First-principles data

compound  theory  remark  gate threshold voltage shift [V]  extra thickness [Å]  ΔE per cation vs. crystalline oxide [eV]
SiO₂(amorphous)/HfO₂(largely crystalline) with a layer of 75% Ag–25% Mg mixed oxide  DFT (r2SCAN)  a learned potential made the glass  -0.831  1.841  0.087